First-principles data

trigonal Mo2 Re1 S8 W1 (space group P3m1); PBE+D3(BJ); unit cell volume: 206.2 Å³; number of atoms in the cell: 12